| Formula | Space group | Theory | Remark | Total magnetic moment per formula unit [μB] |
|---|---|---|---|---|
| TiGe23N32 | P-43m, cubic | r²SCANh | - | 0.00 |
| Rh2Cu | I4/mcm, tetragonal | LDA | another spin order may be lower | 1.26 |
| PdCoIn2 | Fm-3m | r²SCAN | another spin order may be lower | 1.60 |
| CuPd4O5 | Pm | r²SCAN | - | 0.00 |
| TlAgMnSnCl6 | R3, rhombohedral | HSE06 | another spin order may be lower | 5.0 |
| ZrFe2P2 | I4/mmm | r²SCAN | - | 0.00 |
| Y2ScNi2Bi5 | C2/m, monoclinic | r²SCAN+rVV10 | - | 0.00 |
| K2AgNiF6 | Fm-3m | r²SCAN | - | 1.0 |
| Zn3VO5 | P-1, triclinic | r²SCAN+U+rVV10 | - | 0.00 |
| Zn2Si5O12 | P1 | r²SCAN | - | 0.00 |
| Tl3SbS4 | P-1 | GGA-PBE | - | 0.00 |
| Sr2UN3Br | P4/nmm, tetragonal | r²SCAN | - | 0.00 |
| Ir2Ga | Pnma, orthorhombic | r²SCANh | - | 0.00 |
| Eu2MgH6 | P-3m1, trigonal | LDA+U | - | 14.00 |
| nickel metavanadate | C2/c, monoclinic | r²SCAN+U | the magnetic order is undecided | 2.00 |
| inverse Heusler Mn2CoGe | F-43m, cubic | TM | doubtful | 3.0 |
| La4CuPtO8 | Cmmm | GGA-PBE | - | 0.00 |
| La3Pt2Ge5 | Cmcm | r²SCAN | the magnetic order is undecided | 0.00 |
| Bi2Cu(SeO3)4 | P2_1/c, monoclinic | r²SCAN | the magnetic order is undecided | 1.00 |
| Hf2ZrVN4 | Pmmm | r²SCAN | another spin order may be lower | 2.17 |
| DyNiZn | P-62m | r²SCAN | 4f moments left out | 0.00 |
| K3AlTa4Si2O17 | C2/m | r²SCAN | - | 0.00 |
| Na8Li25F33 | P-1, triclinic | r²SCAN+rVV10 | - | 0.00 |
| CsTiS2 | R3m, rhombohedral | r²SCAN+rVV10 | another spin order may be lower | 1.00 |